Calculations on Nb8AsP7 (#35) (under 6 GPa) with r²SCAN+rVV10 yield a calculated band gap E_g of 0.00 eV.
Calculations on HgNd2O4 (#12) with r2SCAN (remark: 4f levels left out) yield a calculated band gap E_g of 2.79 eV.
Calculations on Li2NbF6 (P-31m) with r2SCAN yield a calculated band gap E_g of 0.74 eV.
With HSE06, we obtain for MgY4Se7 (#8) a calculated band gap E_g of 1.37 eV.
Calculations on Ru3WGe4 (#146) with optB88-vdW yield a calculated band gap E_g of 0.00 eV.
Calculations on SnU2Ba3S9 (#164) with r²SCAN+rVV10 yield a calculated band gap E_g of 0.58 eV.
Calculations on TaNi2Mo8 (C2/m) with LDA yield a calculated band gap E_g of 0.00 eV.
Calculations on CsNaFeO3 (Cmcm) with HSE06 yield a calculated band gap E_g of 1.58 eV.
Calculations on Ga5In2Mg4 (#10) with r2SCAN yield a calculated band gap E_g of 0.00 eV.
Calculations on SnTl4Se8 (#160) with HSE06 yield a calculated band gap E_g of 0.00 eV.
Calculations on MgInAlSe4 (I-4) with HSE06 yield a calculated band gap E_g of 2.89 eV.
Calculations on Nb3Ba4O12 (#186) with HSE06 yield a calculated band gap E_g of 0.00 eV.
Calculations on BiIn2Ni4Ti4Sb (#82) ((001)-plane biaxial strain: -0.5%) with GW (G₀W₀@r²SCAN) yield a calculated band gap E_g of 0.74 eV.
Calculations on PdK2F4 (#12) with HSE06 yield a calculated band gap E_g of 4.36 eV.
Calculations on the (11-20) surface of wurtzite CdO (P63mc) (14.5 Å film) with PBEsol yield a calculated band gap E_g of 0.36 eV. In the lab, bulk CdO (Fm-3m) shows an optical gap of 2.3 eV (direct).
With B3PW91, we obtain for Sn2CdZnSb4 (#82) a calculated band gap E_g of 0.28 eV.
Calculations on WSrBa2O6 (#12) with DD-RSH-CAM yield a calculated band gap E_g of 5.65 eV.
With HSE06, we obtain for PbFCl-type SrClF a calculated band gap E_g of 7.36 eV.
Calculations on Cu2Rb2SeS (#187) with r²SCAN+rVV10 yield a calculated band gap E_g of 0.47 eV.
With HSE06, we obtain for AlAgO2 (#194) (+2% uniaxial strain parallel to [0001]) a calculated band gap E_g of 2.66 eV. As measured, unstrained AlAgO2 (β, cristobalite type) has a band gap of 2.95 eV.
Calculations on Co2UGe2 (#12) with r2SCAN yield a calculated band gap E_g of 0.00 eV. In the lab, Co2UGe2 (HT modification, P4/nmm) shows a band gap of 0 eV (a metal, no gap).
Calculations on Pb3O4 (#14) (in the Sn3O4 lattice) with HSE06 yield a calculated band gap E_g of 2.77 eV. Experimentally, unstrained Pb3O4 (red lead, P42/mbc) has a band gap of 2.14 eV.
With r2SCAN, we obtain for Y2Sc3Se6 (C2/m) a calculated band gap E_g of 0.00 eV.
With rMS-RPBEl, we obtain for antiperovskite Sc3CSn a calculated band gap E_g of 0.00 eV.
Calculations on KSr2ScCl8 (P2/m) with HSE06 yield a calculated band gap E_g of 5.29 eV.
With HSE06 with spin-orbit coupling, we obtain for SrSb2 (#11) a calculated band gap E_g of 0.13 eV.
With HISS, we obtain for rocksalt EuSe (geometry optimized at the r²SCAN+rVV10 level) a calculated band gap E_g of 1.06 eV. Measurements on it find a band gap of 1.8 eV (NaCl structure, 4f7 to 4f6(5d6s)1 gap).
With HSE06, we obtain for the (010) face of SrO3 (#41) (12.9-Å-thick slab) a calculated band gap E_g of 4.43 eV.
With r2SCAN, we obtain for SrPtGaAl2 (I4mm) a calculated band gap E_g of 0.00 eV.
With EV93, we obtain for the (010) face of Cd2Cs2OSe2 (#12) (10.8-Å-thick slab) a calculated band gap E_g of 1.85 eV.
Calculations on RuP2O7 (#2) with r2SCAN yield a calculated band gap E_g of 0.65 eV.
With OFR2, we obtain for AuSiAs (R3m) a calculated band gap E_g of 0.76 eV.